DFT results

## YBiSe (P4/nmm)
r2SCAN+rVV10 results
G: 39.0 GPa
Young's modulus: 98.8 GPa
transverse contraction ratio: 0.27
ρ: 7.82 g/cm3
bulk modulus of elasticity: 70.1 GPa
A_U: 1.2

## Zr3NbCo8 (R3m)
r²SCAN results
G: 75.9 GPa
Young's modulus: 199 GPa
transverse contraction ratio: 0.31
ρ: 8.46 g/cm3
bulk modulus of elasticity: 175 GPa
A_U: 0.45

## SrLa2Au (P4mm)
r²SCAN results
G: 15.9 GPa
Young's modulus: 39.6 GPa
transverse contraction ratio: 0.25
ρ: 6.60 g/cm3
bulk modulus of elasticity: 25.6 GPa
A_U: 0.22

## Mg4Ni5Bi4 (R3m)
r²SCAN results
G: 36.6 GPa
Young's modulus: 95.4 GPa
transverse contraction ratio: 0.30
ρ: 8.45 g/cm3
bulk modulus of elasticity: 80.5 GPa
A_U: 0.25